* K3CaV2O8 (space group C2/m): r²SCAN shifted to the HSE06 gap n∞ 1.90, ion-clamped dielectric constant 3.61, index of refraction at 589 nm 2.05, birefringence Δn at long wavelengths 0.274, Δn(589 nm) 0.532, absorption threshold for vertical transitions at α = 1 μm⁻¹ 2.61 eV
* Rb3UNp2Se6 (space group C2/m): r²SCAN+rVV10 shifted to the HSE06 gap n∞ 2.63, ion-clamped dielectric constant 6.93, index of refraction at 589 nm 2.34, birefringence Δn at long wavelengths 0.729, Δn(589 nm) 0.289, absorption threshold for vertical transitions at α = 1 μm⁻¹ 1.06 eV
* trigonal AgBaF6Ir (space group #149): r²SCAN shifted to the HSE06 gap with spin–orbit coupling n∞ 1.58, ion-clamped dielectric constant 2.49, index of refraction at 589 nm 1.60, birefringence Δn at long wavelengths 0.021, Δn(589 nm) 0.024, Abbe number 52
* orthorhombic BCsNa2O3 (space group #59): r²SCAN shifted to the HSE06 gap n∞ 1.65, ion-clamped dielectric constant 2.72, index of refraction at 589 nm 1.67, birefringence Δn at long wavelengths 0.020, Δn(589 nm) 0.021, Abbe number 53
* Ni3Fe4(PO4)6 (space group P-1): r²SCAN+U shifted to the HSE06 gap n∞ 1.85, ion-clamped dielectric constant 3.41, index of refraction at 589 nm 1.90, birefringence Δn at long wavelengths 0.050, Δn(589 nm) 0.059, Abbe number 20
* orthorhombic CoRb2Te2 (space group #72): r²SCAN+rVV10 shifted to the HSE06 gap n∞ 2.12, ion-clamped dielectric constant 4.51, index of refraction at 589 nm 2.28, birefringence Δn at long wavelengths 0.206, Δn(589 nm) 0.327, Abbe number 6.3
* Ba2Mg12Sn7 (space group P-3): r²SCAN shifted to the HSE06 gap n∞ 4.78, ion-clamped dielectric constant 22.8, index of refraction at 589 nm 5.20, birefringence Δn at long wavelengths 0.094, Δn(589 nm) 0.428, absorption threshold for vertical transitions at α = 1 μm⁻¹ 0.60 eV
* monoclinic O13P3V3Zn (space group #4): r²SCAN+U shifted to the HSE06 gap n∞ 1.83, ion-clamped dielectric constant 3.34, index of refraction at 589 nm 1.94, birefringence Δn at long wavelengths 0.094, Δn(589 nm) 0.214, absorption threshold for vertical transitions at α = 1 μm⁻¹ 2.32 eV